Crystal; Space group; Case; Method; Remark; Result
Y2RhAu; P4/mmm; -; r2SCAN; -; resistivity times mean free path along worst axis 11.0 ×10⁻¹⁶ Ω m²
wurtzite copper hydride; -; -1.2% biaxial strain in the (0001) plane; TPSS; -; mean electron effective mass 0.47 electron masses
platinum monogermanide (001) with an AuZn (111) overlayer; -; -; r2SCAN+rVV10; -; "work of separation 2.30 J/m²; shortest distance across 2.48 Å; contact potential -0.227 eV"
NaTlHfCl6; P-31c; -; r2SCAN+rVV10; -; "quadrupole coupling size (Cl) 13.2 MHz; highest NQR line (Cl) 6.68 MHz"
Hf3C2S; P6_3/mmc; -; r2SCAN; -; "mean Bader basin volume (Hf) 11.9 Å³; mean Bader basin volume (C) 14.2 Å³; mean Bader basin volume (S) 20.6 Å³"
ordered BaSe0.8S0.2; Immm; point defect H_i; DD-RSH-CAM; -; "transition level above valence band (+1/-1) 2.37 eV; transition level below conduction band (+1/-1) 1.12 eV"
C5H5BClNO2; P2_1/c; -; r2SCAN+rVV10; -; "nearest neighbours (H–O) 0.98 Å; nearest neighbours (C–H) 1.08 Å; nearest neighbours (C–N) 1.32 Å; nearest neighbours (B–O) 1.36 Å; nearest neighbours (C–C) 1.39 Å; nearest neighbours (C–Cl) 1.74 Å"
Ba5In4Bi5; P4nc; In 3d core level, reference: indium, in space group 139; r2SCAN; -; "binding energy from the Fermi level 443.66 eV; binding energy shift -0.24 eV; initial state part of the shift -0.28 eV; screening part of the shift 0.04 eV"
SrZn2MnF8; I-4; -; r2SCAN+U; -; elastic constant (C16) 10.9 GPa
ScSeAt; Pmmn; -; r2SCAN+rVV10; -; mean electron effective mass 1.80 electron masses
Sr2ZnPdO5; Cmc21; interstitial O, in equilibrium with the phases into which the crystal would decompose; r2SCAN with HSE06 band edges; further charges may be stable; formation energy with Fermi level at valence band top (charge 0) 1.18 eV
C16H10N4O2; P-1; -; r2SCAN+rVV10; -; "electrons per atom (filled shells, C 2p) 2.7; band centre from the valence band top (filled shells, C 2p) -4.71 eV; electrons per atom (filled shells, H 1s) 0.7; band centre from the valence band top (filled shells, H 1s) -5.68 eV; electrons per atom (filled shells, O 2p) 4.6; band centre from the valence band top (filled shells, O 2p) -3.71 eV"